DFT results

Compound	Space group	System	Functional	Remark	Result
KDy(C2O4)(SO4)·H2O	P21/c, no. 14	-	r2SCAN+rVV10	-	electric field gradient Vzz at K -1.71 ×10²¹ V/m²; electric field gradient asymmetry η at the potassium nucleus 0.28; magnitude of the K quadrupole coupling constant 2.49 MHz; highest-frequency K NQR line 1.26 MHz; electric field gradient Vzz at S -1.45 ×10²¹ V/m²; electric field gradient asymmetry η at the sulfur nucleus 0.72
InAl2P2As	I-4m2, no. 119	-	r²SCAN	-	hole conductivity effective mass (directional harmonic mean) 0.283 m_e
ScMo2AlC2 MAX phase	-	-	r²SCAN	-	occupied C 2p band centre relative to EF -3.84 eV
Ca3SnTe4 (calcium tin telluride)	P4/mmm, no. 123	-	HSE06 + SOC	-	σaa/τ at zero doping and T = 600 K 0.0036 ×10¹⁸ per Ω m s; σaa/τ at zero doping and T = 900 K 0.094 ×10¹⁸ per Ω m s
Ba3Cr2S6 (barium chromium sulfide)	R-3c, no. 167	Cs-on-Ba substitution, on 1 of 12 sublattice sites	MACE-MPA-0 (machine-learned potential)	not the ground state	substitution energy E_sub 2.24 eV
Yb4Bi3O12 (ytterbium bismuth oxide)	P1, no. 1	-	r²SCAN	-	maximum spin moment within an atomic sphere 0.92 μB
BiNiPoO6	P-31c, no. 163	-	r2SCAN+U	-	formation enthalpy -1.00 eV atom⁻¹
Ta3W3Mo2	Immm	-	r²SCAN	metallic, and in good metals electrons carry most of the heat	bulk-to-shear modulus ratio 2.44; compressional wave velocity 5.02 km s⁻¹; sound velocity vT (shear mode) 2.58 km s⁻¹; mean sound speed 2.89 km s⁻¹; Debye temperature 338 K; minimum lattice thermal conductivity κ_min 0.87 W/mK